MACE-MPA-0 (machine-learned potential) run on strontium lanthanum gallate (SrLaGaO4) (space group I4mm) finished: volume of the unit cell = 190.7 Å³, number of formula units Z = 2
DFT-r2SCAN run on Rb2SrAs2O6 (space group C2/m) finished: volume of the unit cell = 406.1 Å³, number of formula units Z = 2, volume per atom = 18.46 Å³
AM05 run on O21Pb4Se6V2 (space group Fdd2) finished: volume of the unit cell = 4235 Å³, number of atoms in the cell = 264
MACE-MPA-0 (machine-learned potential) run on Pd3Sn (space group Pmmn) finished: volume of the unit cell (Z = 2) = 131.7 Å³
DFT-r2SCAN run on Mg5PdSn (space group P4/mmm) finished: volume of the unit cell (7 atoms) = 147.9 Å³
r2SCAN+rVV10 run on CdGaInTe4 (space group I-4) finished: volume of the unit cell = 466.8 Å³, number of atoms in the cell = 14
DFT-HSE06 run on CrMoRu6 (space group P-6m2) finished: volume of the unit cell = 106.0 Å³, number of formula units Z = 1
DFT-r2SCAN run on Al3Ni2PdZr3 (space group P-62m) finished: volume of the unit cell = 148.6 Å³, number of atoms in the cell = 9